{"compound": "triclinic C₁₆H₂₀MnN₁₀O₄S₂", "space_group": "P-1, #2", "method": "r²SCAN+rVV10", "VB1–VB2 splitting in the spin channel of the VBM [eV]": 0.30, "ΔE to VB top of opposite spin [eV]": 1.18}
{"compound": "trigonal RuHgCsCl₆", "space_group": "P312, #149", "method": "DFT-HSE06", "largest magnitude of the magnetisation integrated over one Ru-centred atomic sphere [μ_B]": 0.76}
{"compound": "orthorhombic AuGeSi", "space_group": "Amm2, #38", "method": "DFT-r2SCAN", "elastic constant C44 [GPa]": 13.7, "elastic constant C55 [GPa]": 90.6, "elastic constant C66 [GPa]": 14.3}
{"compound": "monoclinic CoAg₃F₆", "space_group": "P2₁/c, #14", "method": "r²SCAN+U", "ΔEf [eV/atom]": -1.59}